Within r2SCAN+rVV10, Pb2SBr2 in No. 63 is found to have a band centre from the valence band top (filled shells, Br 4p) of -2.60 eV. C20H36NiS8 in No. 2 was studied in r2SCAN+rVV10, where its band centre from the valence band top (filled shells, S 3p) equals -3.91 eV. Within r2SCAN+rVV10, Tl3IrCl6 in No. 14 is found to have a band centre from the valence band top (filled shells, Cl 3p) of -3.22 eV. Within r²SCAN, defect chalcopyrite ZnGa2Se4 in No. 82 is found to have a band centre from the valence band top (filled shells, Se 4p) of -2.30 eV. Within r2SCAN+rVV10, KNbI3Cl3 in No. 160 is found to have a band centre from the valence band top (filled shells, Cl 3p) of -3.14 eV. CsPuH2Br8 in No. 2 was studied in r2SCAN+rVV10, where its band centre from the valence band top (filled shells, H 1s) equals -4.70 eV, its electrons per atom (filled shells, Br 4p) equals 5.2 and its band centre from the valence band top (filled shells, Br 4p) equals -1.30 eV. Within r2SCAN+rVV10, Cs2Mg3SiAs4 in No. 21 is found to have a band centre from the valence band top (filled shells, As 4p) of -1.74 eV. CrPSeS3 in C2/m was studied in r2SCAN+rVV10, where its band centre from the valence band top (filled shells, S 3p) equals -2.91 eV. Within r2SCAN+rVV10, Rb2Ca2USe6 in No. 12 is found to have a band centre from the valence band top (filled shells, Se 4p) of -1.27 eV. Within r2SCAN+rVV10, Li2Cu2PaTe4 in No. 12 is found to have a band centre from the valence band top (filled shells, Te 5s) of -11.70 eV, an electrons per atom (filled shells, Te 5p) of 4.6 and a band centre from the valence band top (filled shells, Te 5p) of -3.28 eV. Within r2SCAN+rVV10, CsRb2YCl6 in No. 14 is found to have a band centre from the valence band top (filled shells, Cl 3p) of -0.84 eV. CsInP in No. 12 was studied in r2SCAN+rVV10, where its band centre from the valence band top (filled shells, P 3p) equals -2.17 eV. ordered AuBSe1.5S0.5 in No. 5 was studied in r²SCAN, where its band centre from the valence band top (filled shells, S 3p) equals -4.92 eV. Within r2SCAN+rVV10, WTeSe3Br in No. 2 is found to have a band centre from the valence band top (filled shells, Se 4p) of -3.12 eV, an electrons per atom (filled shells, Br 4p) of 5.4 and a band centre from the valence band top (filled shells, Br 4p) of -1.89 eV.